Simulation summary

| formula | space group | functional | result |
|---|---|---|---|
| Co2Ni7Pt2 | C2/m, no. 12 | r2SCAN | magnitude of m_s(Co) with SOC 2.05 μB; magnitude of m_s(Ni) with SOC 0.82 μB; magnitude of m_s(Pt) with SOC 0.33 μB; total spin moment (SOC included) 9.73 μB per formula unit |
| KIrV2O8 | C2/m, no. 12 | r2SCAN | magnitude of m_s(Ir) with SOC 0.68 μB; total spin moment (SOC included) 1.71 μB per formula unit |
| Na2PuGeTe4 | P2/m | r2SCAN+rVV10 | magnitude of m_s(Pu) with SOC 4.33 μB |
| TaMnNiPt | Pmmm, no. 47 | r2SCAN | magnitude of m_s(Ta) with SOC 0.56 μB; magnitude of m_s(Mn) with SOC 2.80 μB; total spin moment (SOC included) 1.95 μB per formula unit |
| K2ScUS4 | P2/m, no. 10 | r2SCAN | magnitude of m_s(U) with SOC 2.29 μB; total spin moment (SOC included) 2.88 μB per formula unit |
| Hf6FeGa2 | P-62m, no. 189 | r2SCAN | magnitude of m_s(Fe) with SOC 1.30 μB |
| TaVAl | Imma, no. 74 | r2SCAN | magnitude of m_s(V) with SOC 0.61 μB |
| HgNiPuO6 | C2/c, no. 15 | r2SCAN+U | magnitude of m_s(Ni) with SOC 1.01 μB; magnitude of m_s(Pu) with SOC 1.02 μB |
| Mn2AmCmO6 | Pmn21, no. 31 | r2SCAN+U | magnitude of m_s(Mn) with SOC 3.35 μB; magnitude of m_s(Am) with SOC 5.17 μB; magnitude of the Cm spin magnetic moment with spin-orbit coupling 6.21 μB; total spin moment (SOC included) 4.57 μB per formula unit |
| RbTlVCl4 | I4mm, no. 107 | r2SCAN+U+rVV10 | magnitude of m_s(V) with SOC 2.46 μB |
| PbTiS2 | R-3m | r2SCAN | magnitude of m_s(Ti) with SOC 0.26 μB; total spin moment (SOC included) 0.36 μB per formula unit |
| NaLi2PuCl8 | P-1, no. 2 | r2SCAN+rVV10 | magnitude of m_s(Pu) with SOC 2.98 μB; total spin moment (SOC included) 2.86 μB per formula unit |
| NiPd5Au6 | Immm, no. 71 | r2SCAN | magnitude of m_s(Ni) with SOC 1.07 μB |
| Ca2UPuP4 | P2/m | r2SCAN | magnitude of m_s(U) with SOC 1.52 μB; magnitude of m_s(Pu) with SOC 4.26 μB; total spin moment (SOC included) 5.74 μB per formula unit |
| NbRh2Pt6 | C2/m, no. 12 | r2SCAN | magnitude of m_s(Rh) with SOC 0.00 μB; total spin moment (SOC included) 0.00 μB per formula unit |
| Gd2MnSbO7 | Imma, no. 74 | r2SCAN+U | magnitude of m_s(Gd) with SOC 6.81 μB; magnitude of m_s(Mn) with SOC 3.44 μB; total spin moment (SOC included) 10.97 μB per formula unit |